Calculated properties

When the (1 0 0) double perovskite Cs₂NaBiF₆ surface (outermost layer NaBiF₄, subsurface Cs₂F₂, from the bulk band edges) is calculated with r²SCAN, the surface ionization potential is 5.87 eV.
We ran HSE06 on the (1 1 1) monoclinic Mg₅CdS₆ surface [C2/m] (outermost layer Mg₂S₂, subsurface MgCdS₂, from the bulk band edges) and found that its surface ionization potential is 5.80 eV.
When the (101) surface of AgHg2InS4 [I-42m] (ending in half a plane of Ag over S, from the bulk band edges) is calculated with HSE06, the surface ionization potential is 6.29 eV.
We ran r²SCAN on the (11-20) rhombohedral ordered ZnTe₀.₇₅Se₀.₂₅ surface [R3m] and found that its surface ionization potential is 5.52 eV.
When the (1 1 0) facet of sphene (CaTiSiO₅) [C2/c] (outermost layer O, subsurface CaSiO, from the bulk band edges) is calculated with r²SCAN, the surface ionization potential is 7.98 eV.
When the (010) surface of La3SbO3 [C2/m] (ending in La3SbO3 over La3SbO3, from the bulk band edges) is calculated with HSE06, the surface ionization potential is 2.70 eV.
When the (10-1) surface of CaMgTeSe [P21/m] is calculated with r2SCAN+rVV10, the surface ionization potential is 4.76 eV.
When the (100) surface of BaSn2S4 [Pnma] (ending in SnS over 2 S, from the bulk band edges) is calculated with HSE06, the surface ionization potential is 5.63 eV.
We ran r2SCAN+rVV10 on the (1 1 0) orthorhombic C₈H₂₄Cl₄N₂Pb surface [Cmc2₁] (outermost layer a half-occupied layer of H, subsurface H (out of 3 H), H (out of H₂Cl), C, C (out of CCl), a half-occupied layer of H, H, a half-occupied layer of H, a half-occupied layer of H, C, Cl (out of CCl), C, H, HCl (out of H₂Cl), 2 H (out of 3 H), a half-occupied layer of H and Pb, from the bulk band edges) and found that its surface ionization potential is 5.81 eV.
We ran HSE06 on the (10-14) surface of TlLuSe2 [R-3m] (ending in Se over TlLu, from the bulk band edges) and found that its surface ionization potential is 4.22 eV.
When the (10-11) surface of BaAl2O4 [P6322] (ending in half a plane of O over O and Al, from the bulk band edges) is calculated with HSE06, the surface ionization potential is 7.28 eV.
We ran r²SCAN on the (1 1 2) tetragonal SrRh₂F₁₁ surface [I4/mcm] (outermost layer F, subsurface 2 F, 2 F and Rh, from the bulk band edges) and found that its surface ionization potential is 8.00 eV.
We ran HSE06 on the (1 1 -1) monoclinic Al₂Ge₂O₇ surface [C2/c] (outermost layer 2 O, subsurface AlO, from the bulk band edges) and found that its surface ionization potential is 8.99 eV.
We ran HSE06 on the (1 1 0) monoclinic BiO₂ surface [C2/c] (outermost layer a half-occupied layer of Bi, subsurface O, from the bulk band edges) and found that its surface ionization potential is 6.29 eV.
We ran HSE06 on the (001) surface of Ba(N3)2 [P21/m] (ending in N over N, N and Ba, from the bulk band edges) and found that its surface ionization potential is 6.69 eV.
We ran r²SCAN on the (0 1 0) monoclinic BaNi₂S₄ surface [P2₁/m] (outermost layer a half-occupied layer of NiS₂, subsurface BaNiS₂, from the bulk band edges) and found that its surface ionization potential is 5.02 eV.